Computed values

rSCAN predicts that a 2D sheet of hafnium(IV) sulfide has an ionization potential of 6.78 eV.

r2SCAN+rVV10 and r2SCAN gives Ba2Ca2OSb2 [I4/mmm, #139] an electron Frohlich coupling of 0.860, an electron polaron binding of 21 meV, an electron polaron mass of 0.22 m_e, a hole Frohlich coupling of 1.08, a hole polaron binding of 27 meV and a hole polaron mass of 0.36 m_e.

r2SCAN with HSE06 band edges predicts that silver-site calcium (CaAg) in silver(I) metaphosphate [P2_1/c, #14] (in the growth that favours it most) has a formation energy with Fermi level at valence band top (charge -1) of 5.45 eV.

r2SCAN+rVV10 shifted to the HSE06 gap predicts that Na2AgSb [Cmcm] has a refractive index at long wavelengths of 3.28, an electronic permittivity of 10.7, a refractive index at 589 nm of 4.06, a birefringence at long wavelengths of 0.763, a birefringence at 589 nm of 1.819 and an onset of direct absorption at 1 per μm of 1.42 eV.